* EuTaN2 in #166: PBEsol, harmonic S_vib (298 K, PBEsol) 93.6 J/(mol K), lowest phonon frequency at cell-doubling q-points (PBEsol, negative if imaginary) 73 cm-1, ω_max(Γ) (PBEsol, no NAC) 558 cm-1, average phonon frequency (PBEsol) 306 cm-1, harmonic ZPVE at the GGA-PBEsol level 56.9 meV atom⁻¹, ω_upper/ω_lower for the first phonon band gap (PBEsol, 1 if none) 2.04
* Zr3Rh4Ge4 in #71: PET-MAD, by thermodynamic integration melting point predicted by a universal machine-learning interatomic potential 1631 K, latent heat of fusion (universal MLIP) 300 kJ/mol, solid-to-liquid volume change predicted by a foundation-model potential 5.5 %
* Cu2ZnGa in #59: PBEsol, quasi-harmonic to first order, at constant pressure, with the electrons' part, if any PBEsol specific heat at constant pressure at 300 K 100.0 J/(mol K)
* Ba2PdCd in #38: PET-MAD, harmonic (on a structure that the potential relaxed and DFT didn't) first phononic band gap edge ratio from a machine-learned interatomic potential (upper/lower, 1 when there is no gap) 1, ZPE (MLIP) 13.6 meV atom⁻¹, vibrational contribution to the entropy at T = 298 K (ML potential) 212.4 J/(mol K), lattice specific heat Cv at 298 K (harmonic phonons, ML potential) 98.4 J/(mol K)